{"formula": "triclinic BiSb3Ge2O10", "sg": "P1", "xc": "HSE06 hybrid DFT", "remark": "doubtful: it includes the strain energy of another functional's geometry", "ΔH_mix relative to Bi2GeO5 (Cmc21) and Sb2GeO5 (Cmc21) [meV per atom]": -7.342}
{"formula": "In(110) (I4/mmm)/Cr3Si(110) (Pm-3n), fit 4", "xc": "r²SCAN+rVV10", "work per unit area to separate the interface into two free surfaces [J/m2]": 3.07, "d_min (film–substrate) [Å]": 2.64, "work function difference (In minus Cr3Si) [eV]": -0.139}
{"formula": "triclinic C6H11BrN2O", "sg": "P-1", "xc": "r²SCAN+rVV10", "shear modulus [GPa]": 5.6, "modulus of elasticity in tension [GPa]": 14.8, "ν": 0.31, "density [g/cc]": 1.73, "bulk modulus [GPa]": 12.5, "universal elastic anisotropy index": 3.3}
{"formula": "cubic perovskite lanthanum titanium trioxide(110)", "xc": "r2SCAN meta-GGA", "surface energy per unit area [J/m2]": 1.18}
{"formula": "C15H30O4", "sg": "P1", "xc": "r²SCAN+rVV10", "hull distance [meV per atom]": 86, "cohesion energy [eV/atom]": 4.34, "density [g/cc]": 1.28}
{"formula": "orthorhombic La2IrCuSn4", "sg": "Amm2", "case": "193Ir Mössbauer resonance", "xc": "r2SCAN meta-GGA", "isomeric shift of iridium referred to Ir metal [mm/s]": -0.38}
{"formula": "rhombohedral Ca4IrO6(10-11)", "sg": "R-3c", "case": "top layer Ca, then 2 O and, on the other side, top layer O, then 2 Ca", "xc": "r2SCAN meta-GGA", "average surface energy [J/m2]": 1.27, "mean tensile surface stress τ (in-plane average) [N/m]": 0.4}
{"formula": "triclinic CsPtHCl6", "sg": "P1", "xc": "r²SCAN+rVV10", "hull distance [meV per atom]": 55, "cohesion energy [eV/atom]": 2.96, "density [g/cc]": 3.69, "formation energy E_f calculated with spin–orbit coupling (SOC) [eV/atom]": -1.066}